AgAl$_4$ in R$\bar{3}$m, No. 166 / PBEsol / V/N 16 A^3/atom
KIF in I4/mmm, No. 139 / r2SCAN+rVV10 / basal-plane hole effective mass 0.64 m0
Gd on a GaSb (110) substrate / r2SCAN with HSE06 band edges (remark: this method failed a lab check: a barrier's change between two contacts on one III–V crystal; this method failed a lab check: a barrier's change between two nitrides or other such compounds on Si or Ge; 4f levels left out) / Schottky barrier Φ$_n$ 0.39 eV / Schottky barrier Φ$_p$ 0.15 eV
TaTi$_2$Co$_9$ in P$\bar{3}$m1, No. 164 / r2SCAN / V/N 11 A^3/atom
Zr$_3$Mn$_3$Ge$_2$Si in P$\bar{6}$2m, No. 189 / r2SCAN / interband contribution to ε$_2$ at 0.5 eV 37 / interband contribution to ε$_2$ at 0.75 eV 31 / interband contribution to ε$_2$ at 1 eV 35 / interband contribution to ε$_2$ at 1.25 eV 25 / interband contribution to ε$_2$ at 1.5 eV 22 / interband contribution to ε$_2$ at 2 eV 22
Ag$_2$ZnI$_4$ (silver zinc iodide) in Pmn2$_1$, No. 31 / r2SCAN+rVV10 / bulk-to-shear modulus ratio 3.02 / speed of longitudinal sound waves 2.24 km s⁻¹ / sound velocity v$_T$ (shear mode) 1.07 km s⁻¹ / average speed of sound 1.21 km s⁻¹ / Θ$_D$ 110 K / minimum lattice thermal conductivity 0.23 W/mK
K2S3 in Cmc21 / r2SCAN and r2SCAN+rVV10 / max. EO coefficient r$_{ij}$ 14.8 pm/V / largest EO figure of merit n³r 124 pm/V / largest n³r divided by the dielectric constant along the field 17.7 pm/V
SrNi$_4$Al$_8$ in I4/mmm, No. 139 / r2SCAN / color coordinate L* 75 / CIE a* 0.00 / CIELAB b* -7 / C*$_{ab}$ 7
P3121 GeO2(10-11) on R-3m B(11-20) / r2SCAN+rVV10 / shortest interatomic distance across the interface 1.42 angstrom
CsU$_2$O$_6$ in Imma, No. 74 / r2SCAN+U / U–O nearest-neighbor distance 2.06 angstrom / Cs–O nearest-neighbor distance 3.41 angstrom
Ba$_3$O$_2$Te in Cmcm, No. 63 / r2SCAN+rVV10 / calculated min. direct gap 2.83 eV
TiAgZnCd in P4mm, No. 99 / LAK / V/N 18 A^3/atom
EuYCuSeS$_2$ in Cmcm, No. 63 / r2SCAN / V/N 23 A^3/atom
TaIr2 in C2/m / r2SCAN / interband contribution to ε$_2$ at 0.5 eV 52 / interband contribution to ε$_2$ at 0.75 eV 40 / interband contribution to ε$_2$ at 1 eV 38 / interband contribution to ε$_2$ at 1.25 eV 30 / interband contribution to ε$_2$ at 1.5 eV 27 / interband contribution to ε$_2$ at 2 eV 30
C$_{12}$H$_{32}$N$_2$O$_9$ in C2, No. 5 / r2SCAN+rVV10 / N 2p PDOS per atom integrated over occupied states 3.9 / nitrogen 2p band centre (filled states only, valence band top at zero) -7.00 eV
Tl$_2$CaSnO$_6$ in R3, No. 146 / r2SCAN / E(VB) − E(VB−1) 0.00 eV
Tl$_3$OI in P6$_3$/mmc, No. 194 / r2SCAN+rVV10 shifted to the HSE06 gap / refractive index n (λ → ∞) 2.76 / high-frequency dielectric constant ε$_∞$ 7.60 / real refractive index (589 nm) 3.20 / birefringence Δn at long wavelengths 0.200 / Δn(589 nm) 0.269 / direct optical absorption onset E$_{onset}$ at 1 μm⁻¹ 1.86 eV
P42/mnm ZnF2(100) on Ia-3 Pr2O3(110) / r2SCAN+rVV10 / work of interfacial separation 1.42 J m-2 / shortest interatomic distance across the interface 1.89 angstrom / interface dipole 2.85 eV
Hf$_3$Mo$_2$C$_2$N$_3$ in R3m, No. 160 / r2SCAN-L / N(E) within ~0.2 eV of E$_F$ 0.358 states/eV per atom
MgGa$_4$O$_7$ in C2/c, No. 15, Al on the Mg site, in the growth that favours it most / r2SCAN with HSE06 band edges / defect formation energy ΔH$_D$,q (q = +1, E$_F$ = E$_V$) -3.17 eV / defect formation energy ΔH$_D$,q (q = 0, E$_F$ = E$_V$) 1.30 eV / defect formation energy ΔH$_D$,q (q = -1, E$_F$ = E$_V$) 6.12 eV
La$_2$Pt$_4$AgP$_3$ in P$\bar{4}$m2, No. 115 / r2SCAN / bare intraband plasma frequency ħω_p 3.50 eV / lowest of the three principal unscreened plasma energies 2.51 eV / ħω of the lowest plasmon 13.66 eV / solar energy absorption of an opaque layer 51 % / T$_{lum}$ (film thickness 10 nm) 29 % / spectral width of the hyperbolic regime 0.00 eV
ReN$_2$ (rhenium dinitride) in P2$_1$/c, No. 14 / r2SCAN / average QTAIM charge of Re 1.98 e / average QTAIM charge of N -0.99 e
Y$_3$Zn$_2$ in P4/mbm, No. 127 / r2SCAN / product of resistivity and electron mean free path along the least favourable axis 57.7 ×10⁻¹⁶ Ω m²
SrAgGa4 in Cmcm / r2SCAN / absorption cross section per unit volume of a small sphere in water from 400 to 700 nm 12 μm²/μm³ / absorption cross section per unit volume of a small sphere in water from 700 to 1350 nm 2.6 μm²/μm³